Calculated properties

* tetragonal AlTl2F5 [P4/mmm]: DFT (r2SCAN) unit cell volume (Z = 1) 145.4 Å³
* monoclinic PtSe2Br2 [C2/m]: r²SCAN+D3(BJ) unit cell volume 247.4 Å³, number of atoms in the cell 10
* NaAgI6 [P-1]: DFT (PBEsol) unit cell volume 327.6 Å³, number of atoms in the cell 8
* 3R-NbS2: GFN1-xTB (tight binding) (remark: doubtful: it relaxed to a cell whose proportions differ from the given one's by over 8%) unit cell volume (hexagonal axes) 143.6 Å³, number of formula units Z 3
* rhombohedral AlInO3 [R-3c]: PBE+D3(BJ) unit cell volume (hexagonal axes) 304.3 Å³, number of atoms in the cell 30
* tetragonal Au2Ti [I4/mmm]: hybrid DFT (HSE06) unit cell volume 101.8 Å³, number of formula units Z 2
* orthorhombic KRbS [Pnma]: mBEEF unit cell volume (Z = 4) 400.4 Å³, volume per atom 33.37 Å³
* monoclinic Cu2VO7As [Cm]: r²SCAN+U unit cell volume (Z = 2) 273.2 Å³, volume per atom 12.42 Å³
* vacancy-ordered double perovskite PtCs2Br6: DFT (PBEsol) unit cell volume 1197 Å³, number of formula units Z 4, volume per atom 33.24 Å³
* delafossite GaCuO2 [R-3m]: DFT (r2SCAN) unit cell volume (hexagonal axes, 12 atoms) 130.7 Å³
* tetragonal Cu2CaGeSi [I4mm]: DFT (LDA) unit cell volume (10 atoms) 157.9 Å³
* tetragonal InMgI2Cl [P4/mmm]: BEEF-vdW unit cell volume 174.0 Å³, number of formula units Z 1
* hexagonal Mn2MgC [P6_3/mmc]: DFT (r2SCAN) unit cell volume 102.6 Å³, number of formula units Z 2
* Sc6O3N2 [C2/m]: OFR2 unit cell volume (Z = 2) 267.4 Å³, volume per atom 12.16 Å³
* MnPtAl [P63/mmc]: DFT (PBEsol) unit cell volume (6 atoms) 84.39 Å³
* orthorhombic PtNiNb5Ti [Pmm2]: hybrid DFT (HSE06) unit cell volume 131.1 Å³, number of formula units Z 1
* rhombohedral NiCo2RuSi4 [R-3m]: SevenNet-0 (machine-learned potential) unit cell volume (hexagonal axes) 277.3 Å³, number of atoms in the cell 24
* cubic GaCuRh2 [Fm-3m]: TM unit cell volume 208.6 Å³, number of atoms in the cell 16
* trigonal Zn5CuO6 [P3m1]: SevenNet-l3i5 (machine-learned potential) unit cell volume 147.7 Å³, number of formula units Z 1, volume per atom 12.31 Å³
* tetragonal HgAg2GeTe4 [I-4]: MACE-MPA-0 (machine-learned potential) unit cell volume (16 atoms) 539.1 Å³
* Mg2Pd5 [C2/c]: DFT (r2SCAN) unit cell volume 428.7 Å³, number of atoms in the cell 28
* orthorhombic Ga5Ru6Nb [Cmmm]: DFT (r2SCAN) unit cell volume (Z = 2) 332.2 Å³
* orthorhombic ordered Ga0.25Al0.75Sb0.5As0.5 [Pmm2]: DFT (LDA) unit cell volume 201.4 Å³, number of atoms in the cell 8
* monoclinic Lu3LiNa2S6 [C2/m]: DFT (r2SCAN) unit cell volume 502.6 Å³, number of atoms in the cell 24, volume per atom 20.94 Å³